Computed values

Formula & Symmetry & System & Theory & Remark & Result & experiment \\
\hline
ZnTi2(PO4)3 & R-3c & - & r2SCAN+U & - & average QTAIM charge of Zn 1.48 e; average QTAIM charge of Ti 2.34 e; average QTAIM charge of P 3.90 e; average QTAIM charge of O -1.49 e & - \\
ordered Ga0.5Al0.5As0.25Sb0.75 (010) surface & Cm, no. 8 & 8.5 Å film & GGA-PBEsol & - & CBM depth below vacuum 4.14 eV & - \\
Li4 Mn1 Pu3 Se8 & R-3m, no. 166 & - & r²SCAN & - & DOS at the Fermi level (SOC included) 0.31 per eV per atom & - \\
Al4GeAs2Se & I-4 & - & r²SCAN & - & net magnetization 0.00 Bohr magnetons per atom & - \\
C2 Cu1 Na1 & P4/mmm, no. 123 & at 300 K & r²SCAN & - & third- to second-order force ratio F3/F2 in percent at classical thermal displacements 17 & - \\
Al3 Hf1 Ni1 & Pnma, no. 62 & - & r²SCAN & - & main component Vzz of the EFG tensor at Hf 10.9 ×10²¹ V/m²; quadrupole asymmetry parameter for hafnium 0.07; Hf quadrupolar coupling magnitude 889 MHz; highest pure quadrupole resonance frequency of hafnium 190 MHz; main component Vzz of the EFG tensor at Ni 2.87 ×10²¹ V/m²; quadrupole asymmetry parameter for nickel 0.31 & - \\
Pd1 Sb2 & Pnnm, no. 58 & - & PET-MAD-S 1.6 (machine-learned potential) & without LO-TO splitting & highest optical phonon frequency at Γ 195 cm⁻¹ & - \\
F6 Pu1 Rh1 & R-3, no. 148 & - & r²SCAN & - & site-projected magnetic moment of Rh 0.07 μ_B; site-projected magnetic moment of Pu 4.33 μ_B & - \\
TaPt2Pd & Pmmn & +1.6% biaxial strain in the (001) plane & SevenNet-l3i5 (machine-learned potential) & - & strain-induced change in total energy 7.144 meV/atom; mean in-plane normal stress in the tension-positive convention 4.396 GPa & - \\
Al4 N1 Sb3 & I-42m, no. 121 & - & GGA-PBEsol & - & calculated band gap 0.00 eV & - \\
B4 Cr1 Mn1 & Immm, no. 71 & - & r²SCAN & - & CIE 1976 lightness 74; a* 2; b* value -2; CIELAB chroma 3 & - \\
O6 Sr1 V2 & C2/m, no. 12 & F substituting for O (F_O), site 4i at 0.32 0 0.85 & r2SCAN with HSE06 band edges & The perfect crystal gains by a distortion that a defect or a carrier set off in another calculation, so it is probably unstable at 0 K, and these numbers are for the undistorted form & number of unpaired electrons (q = +1) 0.00; number of unpaired electrons (q = 0) 1 & - \\
Ag(001) bonded to CdF2(111) & - & - & r2SCAN+rVV10 & this method failed a lab check: a work of adhesion's change between two substrates & separation work 0.74 J/m2; work of adhesion (capped at twice the metal surface energy) 0.74 J/m2; θc 116 degrees & - \\
CuPt-ordered In0.5Al0.5P & - & +2% uniaxial strain along [0001] & GGA-PBEsol & - & calculated minimum vertical band gap 1.351 eV & In0.5Al0.5P (alloy, F-43m): smallest direct gap = 2.61 eV (film, 6e+17 carriers per cm³, p-type cladding layer in laser structure, photoreflectance) \\
BaSr2GaO4F & I4/mcm & (100) surface, ending in Sr over 2 O & r²SCAN & - & energy of the lowest unoccupied surface state below the CBM 1.09 eV; mean of the two principal surface stresses (tension positive) 0.4 N/m & - \\
Fr2TlScBr6 & Fm-3m & - & r2SCAN+rVV10 & - & main component Vzz of the EFG tensor at Fr 0.00 ×10²¹ V/m²; main component Vzz of the EFG tensor at Tl 0.00 ×10²¹ V/m²; main component Vzz of the EFG tensor at Sc 0.00 ×10²¹ V/m²; main component Vzz of the EFG tensor at Br 13.2 ×10²¹ V/m²; quadrupole asymmetry parameter for bromine 0.00; Br quadrupolar coupling magnitude 98.7 MHz & - \\
Cr2 Ni1 Rh9 & P4/mmm, no. 123 & - & r2SCAN with spin–orbit coupling & - & nickel orbital moment m_orb for S ∥ c 0.052 μ_B; orbital magnetic moment of chromium with spins along the a axis 0.007 μ_B; orbital magnetic moment of nickel with spins along the a axis 0.049 μ_B & - \\
Cu1 Si1 Sr1 & P-6m2, no. 187 & - & r²SCAN & - & bare plasma frequency ωpl 4.90 eV; rms electron group velocity at EF 6.42 ×10⁵ m/s; λ × ρ0 14.7 ×10⁻¹⁶ Ω m²; minimum plasma energy ħω_p 1.69 eV; max. plasma freq. 5.89 eV; ρ × λ (best axis) 10.7 ×10⁻¹⁶ Ω m² & - \\
ordered BaZr0.5Ti0.5O3 & Fm-3m, no. 225 & Zr-on-Ti antisite (Zr_Ti), in the growth that favours it most & r2SCAN with HSE06 band edges & - & defect formation energy E^f for a mid-gap Fermi level 0.19 eV & - \\
Cu2 S1 Se3 Sn1 Zn1 & Cm, no. 8 & at 300 K & r²SCAN & - & median phonon mean free path for heat conduction 270 nm; thermal-conductivity-weighted median phonon group velocity 2.3 km s⁻¹; median τ of heat-carrying phonons 100 ps & - \\
Ni6In2N & P4/mmm & - & r²SCAN & - & R at λ = 450 nm 40 %; R at λ = 550 nm 45 %; R at λ = 633 nm 49 %; R at λ = 650 nm 49 % & - \\
Ba2 P1 Sb1 Zn1 & P2_1/m, no. 11 & at 300 K & r2SCAN+rVV10 & - & lattice thermal conductivity κL in the a direction 1.1 W/(m K); lattice thermal conductivity along [010] 3.1 W/(m K); κ_lat (c axis) 1.3 W/(m K) & - \\
Ir1 K1 S2 & P3m1, no. 156 & - & GGA-PBEsol & without LO-TO splitting & highest optical phonon frequency at Γ 349 cm⁻¹ & - \\
Pt1 Si3 Y1 & P2/m, no. 10 & - & r²SCAN & - & (ρλ)_max (worst transport axis) 57.4 ×10⁻¹⁶ Ω m² & - \\
Ag6 In1 Zn2 & C2/c, no. 15 & - & r²SCAN & - & 5p orbital population per In atom (occupied states) 2.7; In 5p-band center vs. EF (occupied states) -3.41 eV & - \\
Gd2O3(110)/BaSrTi2O6(100) [perovskite (110)] stack & - & - & r2SCAN+rVV10 & - & ideal work of separation (W_sep) 1.31 J/m2; minimum distance across the interface d_min 2.23 Å; interface dipole -1.18 eV & - \\
GeBi2Te4 on WSTe & - & - & HSE06 with r2SCAN's spin-orbit shift & unreliable, as it has next to no gap & calculated band gap of WSTe 1.65 eV & - \\
Ge2 Rh3 (01-12) surface & P-3m1, no. 164 & - & r²SCAN & - & surface formation energy 1.64 J/m2 & - \\
Br8 Ca3 Cu2 & C2/m, no. 12 & - & r2SCAN+rVV10 & - & DOS effective mass m*_DOS (holes) 20 m₀; effective DOS Nv (T = 300 K) 2.2e+21 cm⁻³; energy spacing of the two uppermost valence bands 0.00 eV & - \\
Fe1 Mn1 Ru2 & P4/mmm, no. 123 & - & r²SCAN & - & nearest-neighbour bond length d(Fe–Ru) 2.58 Å; nearest-neighbour bond length d(Mn–Ru) 2.58 Å & - \\
Cu1 Ni2 Zn1 & P4/mmm, no. 123 & - & r²SCAN & metallic, and in good metals electrons carry most of the heat & Pugh's ductility index (B/G) 2.83; longitudinal sound velocity 5.42 km s⁻¹; transverse sound velocity 2.66 km s⁻¹; Debye sound velocity vD 2.98 km s⁻¹; Debye characteristic temperature 397 K; minimum phonon thermal conductivity 1.2 W/(m K) & - \\
YCoRuB2 & I-4m2 & - & r²SCAN & - & main component Vzz of the EFG tensor at Y -11.5 ×10²¹ V/m²; quadrupole asymmetry parameter for yttrium 0.00; main component Vzz of the EFG tensor at Co 3.92 ×10²¹ V/m²; quadrupole asymmetry parameter for cobalt 0.00; Co quadrupolar coupling magnitude 39.8 MHz; highest pure quadrupole resonance frequency of cobalt 8.53 MHz & - \\